DFT results

BaRhGe (Pnma) by r2SCAN => density 6.32 g/cm³, cohesive energy Ec 4.49 eV/atom, total density of states (TDOS) at EF 0.25 per eV per atom